| formula | symmetry | functional | mean atomic volume [Å3/atom] |
|---|---|---|---|
| orthorhombic Cs₂Li₃GaO₄ | Ibam | HSE06 | 15 |